DFT results

(11-20) α-molybdenum diboride surface (P6/mmm, hexagonal), 10.6 Å film by PBEsol → density of states within about 0.2 eV of the Fermi energy 0.503 states/eV per atom
Lu3ScS2Cl4 (P3m1, trigonal) by r2SCAN+rVV10 → ΔE_f -2.24 eV per atom
TiSn2S4Se2 (Cm, monoclinic), freestanding sheet, 2 layers by r2SCAN+rVV10 (remark: doubtful) → surface ionization potential (IP) 6.39 eV
BiBr3 (P6322), -4.5% biaxial strain in the (0001) plane, other dimensions held by rev-vdW-DF2 → calculated E_g (direct) 2.233 eV